First-principles data

FeB-type BMn
functional: PBE0
site-resolved spin magnetic moment of Mn: 3.19 μ_B

pyrophanite (MnO3Ti) [No. 148]
functional: optB88-vdW
site-resolved spin magnetic moment of Mn: 3.89 μ_B
lab value: ordered moment = 4.55 μB (I, for Mn, neutron diffraction)